First-principles data

Sn$_{2}$Ni [I4/mcm]; PET-OMat-S (machine-learned potential); cell volume 232.3 Å³; number of atoms in the cell 12; volume per atom 19.36 Å³
NiSrC [Cmce]; r2SCAN; cell volume 887.0 Å³; number of atoms in the cell 48
ZnIn$_{6}$GeN$_{8}$ [P-42m]; PET-OMAD-S (machine-learned potential); cell volume 231.2 Å³; number of formula units Z 1; volume per atom 14.45 Å³
SrCa3N [P21/c]; r2SCAN+rVV10; cell volume 638.8 Å³; number of atoms in the cell 20
RbKMg2BiSb [Aem2, No. 39]; PBEsol; cell volume (48 atoms) 1596 Å³
Mo$_{3}$CrC$_{2}$N$_{2}$ [P3m1]; HSE06; cell volume 75.50 Å³; number of atoms in the cell 8
SmNaRb$_{2}$Cl$_{6}$ [Fm-3m]; PET-OMat-S (machine-learned potential); cell volume (40 atoms) 1298 Å³
Be$_{4}$ZrHf$_{2}$H [Imm2]; r2SCAN; cell volume 208.0 Å³; number of formula units Z 2
TaSb2 [C2/m]; PBEsol; cell volume 265.8 Å³; number of atoms in the cell 12
La2CuTiSe5 [Cmc21]; r2SCAN; cell volume 844.6 Å³; number of formula units Z 4; volume per atom 23.46 Å³
YAgAl [P63/mmc]; PBEsol; cell volume 125.7 Å³; number of atoms in the cell 6
FeNbSi [Pnma]; r2SCAN+rVV10; cell volume (12 atoms) 165.2 Å³